DFT results

Within r²SCAN with HSE06 band edges, interstitial H in Ba2WO3F4 (Cc) is found to have a (+1/0) defect level above the top of the valence band of 4.17 eV and a (+1/0) defect level below the bottom of the conduction band of 1.12 eV.

Within DFT (r2SCAN), tetragonal Ca2Pd3ZnGa4 (P-4m2, #115) is found to have a 11 component of the elastic stiffness tensor in Voigt notation of 111 GPa, a 12 component of the elastic stiffness tensor in Voigt notation of 58.5 GPa, a 13 component of the elastic stiffness tensor in Voigt notation of 86.2 GPa, a 33 component of the elastic stiffness tensor in Voigt notation of 113 GPa, a 44 component of the elastic stiffness tensor in Voigt notation of 21.8 GPa and a 66 component of the elastic stiffness tensor in Voigt notation of 15.2 GPa.

rhombohedral Na2ZrCl6 (R-3, #148) was studied in r²SCAN+rVV10, where its average electron effective mass equals 6.70 m0.

tetragonal Cs2CaNb2O7 (I4/mmm, #139) was studied in r²SCAN shifted to the HSE06 gap, where its refractive index extrapolated to infinite wavelength equals 2.05, its ion-clamped dielectric constant equals 4.20, its index of refraction n for 589 nm light equals 2.11, its birefringence in the long-wavelength limit equals 0.056, its double refraction for 589 nm light equals 0.054 and its Abbe number Vd equals 24.

K2AgCl2F2 (Cmce) was studied in DFT (r2SCAN), where its maximum sphere-projected spin moment equals 0.49 μB and its energy difference E_non-AM − EAM between the most stable non-altermagnetic and altermagnetic orders equals -29 meV per magnetic atom.

Within MACE-MPA-0 (machine-learned potential), tetragonal WRu3NiSi5 (P4mm, #99) is found to have a volume of 13 Å³/atom.

Within vdW-DF, Mo2WRu3Ni6 (C2/m) (remark: doubtful: it includes the strain energy of another functional's geometry) is found to have a formation energy per atom of 0.0 eV per atom.

cubic SrB6 (Pm-3m, #221) was studied in DFT (r2SCAN) (remark: may be too low, without LO-TO splitting), where its upper limit of the phonon spectrum equals 1215 cm⁻¹.

Within DFT (r2SCAN), the (100) surface of Au2ZrAl (Fm-3m) (ending in half a plane of Au over ZrAl) is found to have an outward relaxation of surface Au atoms relative to the slab center of -0.27 angstrom.

Within r²SCAN + spin-orbit coupling, hole carriers in hexagonal YAuSn (P63mc, #186) (remark: The undoped crystal's own electrons and holes change the coefficient by 10 μV/K or more up to 10²⁰ per cm³ at 300 K, up to 10²⁰ at 600 K and up to 10²⁰ at 900 K, and the second set's often at heavier doping and lower temperature too. Those values, of which some even have their sign reversed, hang on the overlap, and on giving electrons and holes the same relaxation time. r2SCAN can close a real gap. HSE06 gives these bands no gap) is found to have a 600 K Seebeck coefficient when doped to 1e+18 carriers per cubic centimeter of -20 μV K⁻¹, a 600 K Seebeck coefficient when doped to 1e+19 carriers per cubic centimeter of -19 μV K⁻¹, a 600 K Seebeck coefficient when doped to 1e+20 carriers per cubic centimeter of -11 μV K⁻¹ and a 600 K Seebeck coefficient when doped to 1e+21 carriers per cubic centimeter of 13 μV K⁻¹.

tetragonal Ga2AlP3 (I-4m2, #119) was studied in DFT (r2SCAN), where its lowest optical-branch frequency at the BZ center (negative for an imaginary mode) equals 101.5 cm⁻¹, its κl,avg (300 K) equals 49.10 W/(m K), its κ_lat ⊥ c at 300 K equals 52.88 W/(m K) and its isotropic average of the lattice thermal conductivity tensor at 300 K in the absence of isotopic disorder equals 50.76 W/(m K).

Within r²SCAN+rVV10, tetragonal RuBi4 (P4/nbm, #125) is found to have a volume of 27 Å³/atom.

Within Stillinger-Weber (force field), tetragonal Zn5S2Se2Te (I-4m2, #119) is found to have a lowest optical-branch frequency at the BZ center (negative for an imaginary mode) of 54.25 cm⁻¹.

Within r²SCAN with HSE06's shift, amorphous In64Ga21Sn15 oxide (remark: a learned potential made the glass) is found to have a real part of the refractive index at 633 nm of 2.077.

hexagonal Y6AlBi2 (P-62m, #189) was studied in r²SCAN+rVV10, where its bulk modulus B0 equals 60 GPa.

monoclinic BaSeP2O8 (C2/m, #12) (-3% biaxial strain in the (001) plane) was studied in DFT (r2SCAN), where its strain energy Es equals 13.30 meV/atom and its average in-plane stress (tensile positive) equals -4.915 GPa.

Within DFT (r2SCAN), monoclinic Mg2IrZn2 (C2/c, #15) is found to have a mean Bader charge on magnesium atoms of 1.55 e, a mean Bader charge on iridium atoms of -2.42 e and a mean Bader charge on zinc atoms of -0.34 e.

Within r²SCAN+U, NiTiF6 (R-3) (at 300 K) is found to have a phonon thermal conductivity in the a direction inside one 100 nm grain of 4.5 W/(m K), a b-axis κph within one 100 nm crystallite of 4.5 W/(m K) and an intragranular κ_lat along the c axis (grain size 100 nm) of 6.2 W/(m K).

Within DFT (r2SCAN), monoclinic Na3SbO4 (P2/c, #13) is found to have a static relative permittivity of 10.

Within DFT (r2SCAN), trigonal CaAl2C2 (P-3m1, #164) is found to have a bulk modulus B0 of 133 GPa.

Within optB86b-vdW, Y2NiCuC (P4/mmm) is found to have a density of states within about 0.2 eV of the Fermi energy of 0.623 states/eV per atom.

tetragonal VNi6Pd (P4/mmm, #123) was studied in DFT (r2SCAN), where its vanadium 3d occupation number per atom equals 3.9, its occupied V 3d band centre relative to EF equals -2.69 eV, its nickel 3d occupation number per atom equals 8.8, its occupied Ni 3d band centre relative to EF equals -2.04 eV, its palladium 4d occupation number per atom equals 9.4 and its occupied Pd 4d band centre relative to EF equals -3.42 eV.

Y2Br3 (C2/m) was studied in hybrid DFT (HSE06), where its calculated E_gap equals 1.2 eV.

hexagonal Zr2NiAs2 (P63/mmc, #194) was studied in r²SCAN + spin-orbit coupling (remark: The undoped crystal's own electrons and holes change the coefficient by 10 μV/K or more up to 10²¹ per cm³ at 300 K, up to 10²¹ at 600 K and up to 10²¹ at 900 K, and the second set's often at heavier doping and lower temperature too. Those values, of which some even have their sign reversed, hang on the overlap, and on giving electrons and holes the same relaxation time. r2SCAN can close a real gap. HSE06 gives these bands no gap), where its undoped conductivity σ divided by scattering time τ at 300 K equals 100 ×10¹⁸ per Ω m s, its undoped conductivity σ divided by scattering time τ at 600 K equals 110 ×10¹⁸ per Ω m s and its undoped conductivity σ divided by scattering time τ at 900 K equals 110 ×10¹⁸ per Ω m s.